According to LDA, Ge2SiN4 (P21/m) has a conventional cell volume of 161.1 Å³, a number of atoms in the cell of 14 and a volume per atom of 11.50 Å³.

At the LDA level, Pt₃IrSi₄ (#6) shows a cell volume V of 115.9 Å³, a number of atoms in the cell of 8 and a volume per atom of 14.48 Å³.

At the rVV10 level, HgBiO₂ (#99) (remark: doubtful: it relaxed to a cell whose proportions differ from the given one's by over 8%) shows a volume of the unit cell of 74.88 Å³ and a number of formula units Z of 1.

According to r²SCAN, H₈Co₃P₂O₁₂ (#14) has a conventional cell volume of 430.3 Å³, a number of atoms in the cell of 50 and a volume per atom of 8.606 Å³.

According to LDA, chalcopyrite cadmium germanium phosphide has a conventional cell volume of 346.6 Å³ and a number of formula units Z of 4.

According to PBE+U, GdNi4Pb2 (I4/mcm) has a volume of the unit cell of 489.4 Å³ and a number of atoms in the cell of 28.

According to r²SCAN+D3(BJ), ordered MoS₁.₅Se₀.₅ (#6) has a volume of the conventional unit cell (6 atoms) of 111.0 Å³.

At the PBEsol level, Mo₄N₃H (#194) shows a cell volume V (16 atoms) of 154.7 Å³.

According to SevenNet-l3i5+D3(BJ) (machine-learned potential), Cu2AlGaO4 (P-3m1) has a volume of the conventional unit cell of 84.04 Å³ and a number of atoms in the cell of 8.

According to r²SCAN, ScTi₂BeC₄ (#71) has a volume of the conventional unit cell of 155.8 Å³ and a number of atoms in the cell of 16.

At the LDA level, TlAuSe (#63) shows a unit cell volume of 318.7 Å³ and a number of formula units Z of 4.

At the r²SCAN level, Dy₂IrAg (#225) shows a unit cell volume of 339.7 Å³ and a number of atoms in the cell of 16.

At the r²SCAN+D3(BJ) level, xenon dibromide (#139) shows a unit-cell volume (6 atoms) of 281.7 Å³ and a volume per atom of 46.95 Å³.

At the rSCAN level, Ge₂AlTaO₆ (#123) shows a unit-cell volume of 114.3 Å³ and a number of atoms in the cell of 10.

According to PET-OMAD-S (machine-learned potential), ordered Nb₂CSi₀.₅Ge₀.₅ (#187) has a unit cell volume of 111.1 Å³, a number of atoms in the cell of 8 and a volume per atom of 13.89 Å³.

According to PET-MAD-S 1.6 (machine-learned potential), Ba4N2FBr (R-3m) has a unit-cell volume (hexagonal axes, Z = 3) of 627.9 Å³.